First-principles data

With r²SCAN, we obtain for the (010) surface of ordered ScIn₁.₅Al₀.₅ [Cmmm, no. 65] a work function φ of 3.93 eV.